Simulation summary

We ran SevenNet-l3i5 (machine-learned potential) on YSc2InP [P4/mmm] and found that its unit cell volume (Z = 1) is 126.0 Å³ and its volume per atom is 25.20 Å³. We ran DFT (r2SCAN) on Rb2PdO2 [Immm] and found that its cell volume V (Z = 2) is 179.6 Å³. We ran DFT (PBE) on A15 Nb3Ir and found that its volume of the unit cell (Z = 2) is 137.1 Å³. When liberite (Li2BeSiO4) is calculated with hybrid DFT (HSE06), the volume of the unit cell is 140.6 Å³ and the number of formula units Z is 2.